Calculated properties

Q: What does r²SCAN give for tetragonal Ta2Ni4Al3Ga3 intermetallic (space group I4/mmm, No. 139)?
A: The unit cell volume (24 atoms) is 318.5 Å³ and the volume per atom is 13.27 Å³.